DFT results

We ran GGA-PBEsol on a (311)-oriented cubic La₃Sb surface (space group Pm-3m) (8.9 Å thin film) and found that its N(E) within ~0.2 eV of E_F is 1.366 states/eV per atom.
We ran r²SCAN on a neutral F interstitial in Ge5Si2C (space group Pm) (32-atom cell) and found that its maximum host-atom displacement Δr_max is 0.068 Å.
We ran r²SCAN on cubic CaCoH₆Li (space group F-43m) and found that its convex hull distance ΔE_hull is 0.0 meV atom⁻¹, its energy of cohesion is 2.98 eV atom⁻¹ and its ρ_calc is 2.42 g/cm^3.
When orthorhombic AgAlO₆Ti₂ (space group Pbam) is calculated with r²SCAN, the ρ_calc is 4.60 g/cm^3, the energy above the lowest-energy combination of other phases is 96 meV atom⁻¹ and the energy of cohesion is 6.06 eV atom⁻¹.
We ran r²SCAN on rhombohedral B₂Ca₃Ni₇ (space group R-3m) and found that its V_zz(B) is -0.39 ×10²¹ V/m², its EFG asymmetry parameter η at the B site is 0.00, its magnitude of the B quadrupole coupling constant is 0.386 MHz and its highest B NQR frequency is 0.193 MHz.
We ran r2SCAN+rVV10 on trigonal B₉Bi₂S₈Se (space group P-3m1) and found that its magnetization M is 0.00 μ_B/atom.
When tetragonal C₂Pr₂W (space group P4₂/mnm) is calculated with r²SCAN, the density of states at the Fermi level with spin-orbit coupling is 0.48 per eV per atom.
When hexagonal Mn₃Nb₂Si (space group P6₃/mmc) is calculated with r²SCAN, the computed band gap is 0.00 eV.